| Compound | Symmetry | Theory | Unit cell volume [Å³] | Number of atoms in the cell |
|---|---|---|---|---|
| Mo8Cr | I4/mmm | r²SCAN | 275.0 | 18 |